Compound & Space group & Functional & Remark & Result \\
\hline
WNiOs$_{2}$ & #63 & DFT-r2SCAN & - & net moment 0.00 μB/formula unit \\
HfZrCl8 & I-4m2 & r2SCAN+rVV10 & - & total spin moment per formula unit 0.00 μB \\
CoZnGe & #62 & DFT-r2SCAN & - & total spin moment per formula unit 0.00 μB \\
CsCu2Ti2Te8 & Cm & r2SCAN+rVV10 & - & total magnetic moment 0.00 μB per formula unit \\
Sc$_{2}$GaN & #194 & DFT-r2SCAN & - & total magnetic moment 0.00 μB per formula unit \\
HfZr$_{3}$N$_{4}$ & #156 & DFT-r2SCAN & - & magnetic moment 0.00 μB per formula unit \\
tetragonal TiRh & - & DFT-r2SCAN & - & magnetic moment 0.00 μB/formula unit \\
L12 Pt$_{3}$Sn & #221 & DFT-r2SCAN & - & magnetic moment 0.00 μB/formula unit \\
CoAuAl & F-43m & DFT (LDA) & not the ground state & total spin moment 1.43 μB/formula unit \\
WMoTe$_{4}$ & #6 & vdW-DF-cx & - & total magnetic moment 0.00 μB per formula unit \\
Yb3Pd4 & R-3 & DFT-r2SCAN & - & total magnetic moment 1.18 μB per formula unit \\
NaNdS$_{2}$ & #166 & DFT-PBE & other calculations of this phase find no net moment & total spin moment 3.0 μB/formula unit \\
Sc$_{2}$Rh$_{3}$Au$_{3}$ & #99 & DFT-r2SCAN & - & total spin moment 0.00 μB/formula unit \\
Mo$_{2}$SiB$_{2}$ & #119 & DFT-r2SCAN & - & magnetic moment per formula unit 0.00 μB \\
PuSb & #123 & OFR2 & other calculations of this phase find no net moment & net magnetic moment 5.77 μB/formula unit \\
Hf2Cu3Ag & P4mm & DFT-r2SCAN & - & total magnetic moment 0.64 μB/formula unit \\
Be$_{6}$As$_{3}$P & #206 & DFT-r2SCAN & - & magnetic moment per formula unit 0.00 μB \\
FeCo$_{2}$Pb & #225 & TM & - & net moment per formula unit 5.95 μB \\
Hf$_{4}$GaN$_{2}$ & #194 & DFT-r2SCAN & - & magnetic moment 0.00 μB/formula unit \\
Na$_{2}$GaAlTe$_{4}$ & #121 & r2SCAN+rVV10 & - & total magnetic moment 0.00 μB/formula unit \\
Hf$_{3}$VP$_{4}$ & #156 & HISS & other calculations of this phase find no net moment & total spin moment per formula unit 2.15 μB \\
SbOBr & P21/m & DFT-r2SCAN & - & net moment per formula unit 0.00 μB \\
La4RuSn3 & Pmm2 & DFT-r2SCAN & - & total magnetization per formula unit 0.84 μ_B \\
CaCuP & P63/mmc & r2SCAN+rVV10 & - & total magnetic moment 0.00 μB per formula unit \\